Computed values

thallium scandium niobium chloride (Tl$_{2}$ScNb$_{6}$Cl$_{18}$) (space group R$\bar{3}$, rhombohedral) by r²SCAN → energy above hull 3 meV/atom, cohesive energy 4.21 eV/atom, density 4.34 g/cm³, formation energy with spin-orbit coupling -1.602 eV/atom
niobium oxide (NbO$_{2}$) (space group Pbca, orthorhombic) by HSE06 → sizes of the largest moments within atomic spheres (Nb) 0.46 μB